Calculated properties

Calculations on C8H10N4O4 [P-1] with hybrid DFT (HSE06) yield a theoretical band gap Eg of 3.74 eV.